Calculated properties

We ran r2SCAN+U on CeCl4Rb in Pnma and found that its main component Vzz of the EFG tensor at Rb is -2.80 ×10²¹ V/m², its EFG asymmetry (Rb) is 0.72, its Rb quadrupolar coupling magnitude is 9.03 MHz and its Rb NQR frequency ν_NQR (highest line) is 4.89 MHz.
We ran Boltzmann equation in r2SCAN on GeSe4Zn2 in I-42m and found that its off-diagonal fraction κOD/κL at 300 K (BTE, r2SCAN) is 1.14 %, its lattice thermal conductivity anisotropy ratio κ_max/κ_min at 300 K (BTE, r2SCAN) is 1.63, its minimum principal component of κph(300 K) from the BTE at the r²SCAN level is 5.65 W/(m·K), its r2SCAN BTE mode-averaged phonon linewidth normalized by frequency at 300 K is 0.95 %, its average lattice thermal conductivity at 300 K from the Boltzmann transport equation with r2SCAN is 6.84 W/(m·K) and its average lattice thermal conductivity at 300 K for a grain size of 20 nm (r2SCAN) is 1.73 W/(m·K).
When Al2As4Ca2Sr in C2/m ([001], [010] shear strain component = +6.75%) is calculated with PET-MAD-S 1.6 (machine-learned potential), the strain energy is 5.197 meV atom⁻¹ and the shearing stress is 0.723 GPa.
When ScTi2 in Cmcm is calculated with DFT (r2SCAN), the V/N is 19.8 Å³/atom.
When AgGaNSr2 in P21/m is calculated with DFT (r2SCAN), the absorptive part of the interband relative permittivity at 0.5 eV is 30, the absorptive part of the interband relative permittivity at 0.75 eV is 25, the absorptive part of the interband relative permittivity at 1 eV is 13, the absorptive part of the interband relative permittivity at 1.25 eV is 8.0, the absorptive part of the interband relative permittivity at 1.5 eV is 5.3 and the absorptive part of the interband relative permittivity at 2 eV is 5.2.
We ran DFT (LDA) on Al9Fe2 in P21/c and found that its N(E) within ~0.4 eV of EF is 0.462 states/eV per atom.
We ran DFT (r2SCAN) on Ba2Bi2O7Rb in I4mm and found that its V/N is 17.2 Å³/atom.
When conduction electrons in C7H6CuIN4 in C2 is calculated with HSE06 + SOC (remark: The electrons are so heavy that they may hop rather than move in bands, which the calculation assumes), the Seebeck coefficient at 900 K and a carrier concentration of 1e+18 cm⁻³ is -791 uV/K, the Seebeck coefficient at 900 K and a carrier concentration of 1e+19 cm⁻³ is -593 uV/K, the Seebeck coefficient at 900 K and a carrier concentration of 1e+20 cm⁻³ is -394 uV/K and the Seebeck coefficient at 900 K and a carrier concentration of 1e+21 cm⁻³ is -188 uV/K.
As measured, BN (P63/mmc) has a thermal conductivity of 2.9 W/(m K) (hexagonal (α-BN), along c). We ran r2SCAN+rVV10 on hexagonal boron nitride and found that its lowest Γ-point phonon frequency excluding acoustic modes (imaginary reported as negative) is 53.65 cm-1 and its c-axis lattice thermal conductivity at 300 K is 7.341 W/(m·K).
When BaIn4Ru in Pmma is calculated with DFT (r2SCAN), the Ru–In nearest-neighbor distance is 2.61 angstrom and the Ba–Ru nearest-neighbor distance is 3.46 angstrom.
When La4N2SSe2 in C2/m is calculated with DFT (r2SCAN), the u_rms(La) along a at 298 K is 0.092 angstrom, the La rms displacement from equilibrium along b, ⟨u_b²⟩^(1/2), at 298 K is 0.086 angstrom, the u_rms of La along c at 298 K is 0.089 angstrom, the u_rms(N) along a at 298 K is 0.091 angstrom, the N rms displacement from equilibrium along b, ⟨u_b²⟩^(1/2), at 298 K is 0.091 angstrom and the u_rms of N along c at 298 K is 0.100 angstrom.
When a Ge antisite on the Be site (GeBe) in chalcopyrite BeGeP2 (at the chemical potential limit most favorable to the defect) is calculated with r2SCAN with HSE06 band edges (remark: further charges may be stable), the defect formation energy at the valence band maximum (q = +2) is -0.86 eV, the defect formation energy at the valence band maximum (q = +1) is 0.56 eV and the defect formation energy at the valence band maximum (q = 0) is 2.13 eV.
We ran DFT (r2SCAN) on Sr2Mg3S5 in Pmn21 and found that its V/N is 24.7 Å³/atom.
We ran hybrid DFT (HSE06) on C14H14N4S2 in P21/c and found that its calculated energy gap is 2.76 eV.
We ran DFT-PBEsol on In5La4Y in P4/mmm and found that its lowest Γ-point phonon frequency excluding acoustic modes (imaginary reported as negative) is 38.69 cm-1.
We ran DFT (r2SCAN) on amorphous Si68K22P10 oxide (remark: a learned potential made the glass) and found that its static dielectric constant ε0 is 5.192.
We ran hybrid DFT (HSE06) on WAs2 (tungsten diarsenide) in Cmc21 and found that its N(E) within ~0.2 eV of EF is 0.118 states/eV per atom.
We ran r2SCAN+rVV10 on filled skutterudite Fe4P12Pr and found that its elastic stiffness c33 is 355 GPa, its elastic stiffness c44 is 126 GPa and its elastic stiffness c66 is 126 GPa.
When PbNbF6 in C2/m is calculated with DFT (r2SCAN), the energy above the convex hull is 76 meV atom⁻¹, the cohesive energy is 4.79 eV per atom, the ρ is 4.34 g/cm3 and the formation energy E_f calculated with spin–orbit coupling (SOC) is -2.926 eV per atom.
We ran r2SCAN+rVV10 on Ag2BeSnTe4(110) in I-42m (outermost layer half a layer of Ag, subsurface Te) and found that its outward relaxation of surface Ag atoms relative to the slab center is -1.35 angstrom.
We ran DFT (r2SCAN) on Sr2LaSi4 in Immm and found that its L* value is 63, its CIELAB a* (+ red, − green) is 5, its b* is -9 and its CIELAB chroma C* is 10.
We ran DFT (r2SCAN) on NbRh3Zn2 in P4/mmm and found that its reflectance at 450 nm is 51 %, its reflectance at 550 nm is 50 %, its reflectance at 633 nm is 50 % and its reflectance at 650 nm is 50 %.
We ran DFT (r2SCAN) on BiF7Si in P21 and found that its elastic tensor component C44 is 25.6 GPa, its elastic tensor component C55 is 33.8 GPa, its elastic tensor component C66 is 65.7 GPa, its elastic tensor component C15 is 11.0 GPa, its elastic tensor component C25 is 8.7 GPa and its elastic tensor component C35 is -6.8 GPa.
When electrons in SnTe in Pnma is calculated with HSE06 + SOC, the peak relaxation-time-normalized power factor at 600 K is 36 ×10¹⁰ W/(m K² s) and the peak relaxation-time-normalized power factor at 900 K is 63 ×10¹⁰ W/(m K² s).